Crystal; Space group; Functional; Volume of the conventional unit cell [Å³]; Number of formula units Z; Volume per atom [Å³]
CsCo2F7; #123; r2SCAN+U; 152.8; 1; 15.28